Simulation summary

At the r²SCAN with spin–orbit coupling level, PtGeSe (Pca21) (remark: The undoped crystal's own electrons and holes change the coefficient by 10 μV/K or more up to 10¹⁸ per cm³ at 600 K and up to 10¹⁹ at 900 K, and the second set's often at heavier doping and lower temperature too. Those values, of which some even have their sign reversed, hang on the gap, and on giving electrons and holes the same relaxation time. r2SCAN usually makes a gap too narrow. HSE06 gives these bands a gap of 0.86 eV) shows a undoped conductivity over relaxation time (300 K) of 1.7e-05 ×10¹⁸ per Ω m s, a undoped conductivity over relaxation time (600 K) of 0.022 ×10¹⁸ per Ω m s and a undoped conductivity over relaxation time (900 K) of 0.32 ×10¹⁸ per Ω m s.
At the r²SCAN with spin–orbit coupling level, CuMg2GaSe4 (I-42m, no. 121) shows a undoped conductivity over relaxation time (900 K) of 0.0017 ×10¹⁸ per Ω m s.
At the r²SCAN with spin–orbit coupling level, Ba2Sn (Pnma, no. 62) (remark: The undoped crystal's own electrons and holes change the coefficient by 10 μV/K or more up to 10¹⁹ per cm³ at 600 K and up to 10²⁰ at 900 K, and the second set's often at heavier doping and lower temperature too. Those values, of which some even have their sign reversed, hang on the gap, and on giving electrons and holes the same relaxation time. r2SCAN usually makes a gap too narrow. HSE06 gives these bands a gap of 0.38 eV) shows a undoped conductivity over relaxation time (300 K) of 0.010 ×10¹⁸ per Ω m s, a undoped conductivity over relaxation time (600 K) of 0.28 ×10¹⁸ per Ω m s and a undoped conductivity over relaxation time (900 K) of 1.1 ×10¹⁸ per Ω m s.
At the r²SCAN with spin–orbit coupling level, AgAlGeTe4 (I-4, no. 82) (remark: The undoped crystal's own electrons and holes change the coefficient by 10 μV/K or more up to 10¹⁸ per cm³ at 600 K and up to 10¹⁹ at 900 K, and the second set's often at heavier doping and lower temperature too. Those values hang on the gap, and on giving electrons and holes the same relaxation time. r2SCAN usually makes a gap too narrow. HSE06 gives these bands a gap of 0.88 eV) shows a undoped conductivity over relaxation time (300 K) of 6.2e-05 ×10¹⁸ per Ω m s, a undoped conductivity over relaxation time (600 K) of 0.020 ×10¹⁸ per Ω m s and a undoped conductivity over relaxation time (900 K) of 0.20 ×10¹⁸ per Ω m s.
According to r²SCAN with spin–orbit coupling, YbGa5 (I4/mmm, no. 139) (remark: The undoped crystal's own electrons and holes change the coefficient by 10 μV/K or more up to 10²¹ per cm³ at 300 K, up to 10²¹ at 600 K and up to 10²¹ at 900 K, and the second set's often at heavier doping and lower temperature too. Those values, of which some even have their sign reversed, hang on the overlap, and on giving electrons and holes the same relaxation time. r2SCAN can close a real gap) has a undoped conductivity over relaxation time (300 K) of 300 ×10¹⁸ per Ω m s, a undoped conductivity over relaxation time (600 K) of 300 ×10¹⁸ per Ω m s and a undoped conductivity over relaxation time (900 K) of 300 ×10¹⁸ per Ω m s.
At the r²SCAN with spin–orbit coupling level, YbCuBi (P63mc, no. 186) (remark: The undoped crystal's own electrons and holes change the coefficient by 10 μV/K or more up to 10²¹ per cm³ at 300 K, up to 10²¹ at 600 K and up to 10²¹ at 900 K, and the second set's often at heavier doping and lower temperature too. Those values, of which some even have their sign reversed, hang on the overlap, and on giving electrons and holes the same relaxation time. r2SCAN can close a real gap. HSE06 gives these bands no gap) shows a undoped conductivity over relaxation time (a, 300 K) of 69 ×10¹⁸ per Ω m s, a undoped conductivity over relaxation time (a, 600 K) of 110 ×10¹⁸ per Ω m s, a undoped conductivity over relaxation time (a, 900 K) of 150 ×10¹⁸ per Ω m s, a undoped conductivity over relaxation time (c, 300 K) of 25 ×10¹⁸ per Ω m s, a undoped conductivity over relaxation time (c, 600 K) of 37 ×10¹⁸ per Ω m s and a undoped conductivity over relaxation time (c, 900 K) of 52 ×10¹⁸ per Ω m s.
At the HSE06 with spin–orbit coupling level, AgIn5Te8 (P-42m) shows a undoped conductivity over relaxation time (a, 600 K) of 0.00047 ×10¹⁸ per Ω m s, a undoped conductivity over relaxation time (a, 900 K) of 0.020 ×10¹⁸ per Ω m s, a undoped conductivity over relaxation time (c, 600 K) of 0.00033 ×10¹⁸ per Ω m s and a undoped conductivity over relaxation time (c, 900 K) of 0.014 ×10¹⁸ per Ω m s.
At the r²SCAN with spin–orbit coupling level, half-Heusler HfRhBi (remark: The undoped crystal's own electrons and holes change the coefficient by 10 μV/K or more up to 10¹⁸ per cm³ at 600 K and up to 10¹⁹ at 900 K, and the second set's often at heavier doping and lower temperature too. Those values hang on the gap, and on giving electrons and holes the same relaxation time. HSE06 gives these bands a gap of 0.76 eV) shows a undoped conductivity over relaxation time (300 K) of 3.6e-05 ×10¹⁸ per Ω m s, a undoped conductivity over relaxation time (600 K) of 0.019 ×10¹⁸ per Ω m s and a undoped conductivity over relaxation time (900 K) of 0.20 ×10¹⁸ per Ω m s.
At the HSE06 with spin–orbit coupling level, hexagonal GeSb4Te7 (P-3m1) shows a undoped conductivity over relaxation time (a, 300 K) of 0.11 ×10¹⁸ per Ω m s, a undoped conductivity over relaxation time (a, 600 K) of 0.80 ×10¹⁸ per Ω m s and a undoped conductivity over relaxation time (a, 900 K) of 2.3 ×10¹⁸ per Ω m s.
According to HSE06 with spin–orbit coupling, arsenolamprite (arsenic) has a undoped conductivity over relaxation time (300 K) of 0.0055 ×10¹⁸ per Ω m s, a undoped conductivity over relaxation time (600 K) of 0.21 ×10¹⁸ per Ω m s and a undoped conductivity over relaxation time (900 K) of 0.97 ×10¹⁸ per Ω m s.
At the HSE06 with spin–orbit coupling level, Ba2SnSbAs (P21/m, no. 11) shows a undoped conductivity over relaxation time (best conducting, 300 K) of 0.012 ×10¹⁸ per Ω m s, a undoped conductivity over relaxation time (best conducting, 600 K) of 0.50 ×10¹⁸ per Ω m s, a undoped conductivity over relaxation time (best conducting, 900 K) of 2.2 ×10¹⁸ per Ω m s, a undoped conductivity over relaxation time (second, 300 K) of 0.0043 ×10¹⁸ per Ω m s, a undoped conductivity over relaxation time (second, 600 K) of 0.16 ×10¹⁸ per Ω m s and a undoped conductivity over relaxation time (second, 900 K) of 0.63 ×10¹⁸ per Ω m s.
At the r²SCAN with spin–orbit coupling level, BiScSe3 (P21/m, no. 11) (remark: The undoped crystal's own electrons and holes change the coefficient by 10 μV/K or more up to 10¹⁸ per cm³ at 600 K and up to 10¹⁹ at 900 K, and the second set's often at heavier doping and lower temperature too. Those values hang on the gap, and on giving electrons and holes the same relaxation time. r2SCAN usually makes a gap too narrow. HSE06 gives these bands a gap of 0.84 eV) shows a undoped conductivity over relaxation time (best conducting, 300 K) of 1.8e-05 ×10¹⁸ per Ω m s, a undoped conductivity over relaxation time (best conducting, 600 K) of 0.019 ×10¹⁸ per Ω m s, a undoped conductivity over relaxation time (best conducting, 900 K) of 0.22 ×10¹⁸ per Ω m s, a undoped conductivity over relaxation time (second, 300 K) of 9.6e-06 ×10¹⁸ per Ω m s, a undoped conductivity over relaxation time (second, 600 K) of 0.012 ×10¹⁸ per Ω m s and a undoped conductivity over relaxation time (second, 900 K) of 0.16 ×10¹⁸ per Ω m s.